First-principles data

Mo (Pm-3n) by PET-MAD-S 1.6 (machine-learned potential) => unit cell volume (8 atoms) 126.7 Å³, volume per atom 15.83 Å³
intermetallic Cu2AgIn4 (R-3m, no. 166) by DFT-LDA => unit cell volume (hexagonal axes, Z = 3) 413.0 Å³
intermetallic ScNbPt2Sn2 (I-42d, no. 122) by r2SCAN meta-GGA => unit cell volume 498.7 Å³, number of formula units Z 4, volume per atom 20.78 Å³
monoclinic K2TeI6 by DFT (PBE) => volume of the conventional unit cell 820.6 Å³, number of atoms in the cell 18, volume per atom 45.59 Å³
Sc2OsSn (Fm-3m) by r²SCAN+rVV10 => cell volume V (Z = 4) 298.7 Å³
Z phase (CrTaN) by DFT (PBE) => unit-cell volume 67.20 Å³, number of atoms in the cell 6
CdZnSSe (R3m, no. 160) by r2SCAN meta-GGA => volume of the conventional unit cell (hexagonal axes, 24 atoms) 574.8 Å³
intermetallic Pd8AuBi2 (C2/m, no. 12) by r2SCAN meta-GGA => unit cell volume 376.0 Å³, number of atoms in the cell 22
barium germanide (BaGe2) (I4/mmm, no. 139) by MACE-MPA-0 (machine-learned potential) => conventional cell volume (6 atoms) 157.9 Å³, volume per atom 26.32 Å³
GeSi2O6 (C2, no. 5) by MS2 => cell volume V (18 atoms) 234.2 Å³
SiC (P3m1, no. 156) by DFT (PBEsol) => unit cell volume (10 atoms) 104.3 Å³
strontium germanide (SrGe2) (P63/mmc, no. 194) by r²SCAN+rVV10 => unit cell volume 156.5 Å³, number of formula units Z 2, volume per atom 26.09 Å³
Tl3PS4 (Pnma, no. 62) by r²SCAN0 => conventional cell volume 892.5 Å³, number of atoms in the cell 32
Hf4ZrC5 (Immm) by r2SCAN meta-GGA => cell volume V 251.3 Å³, number of formula units Z 2, volume per atom 12.57 Å³
lithium niobite (LiNbO2) by MACE-MPA-0+D3(BJ) (machine-learned potential) => unit cell volume 78.80 Å³, number of formula units Z 2
In2PAs (Pm) by GFN1-xTB (tight binding) => unit cell volume 327.3 Å³, number of atoms in the cell 12, volume per atom 27.28 Å³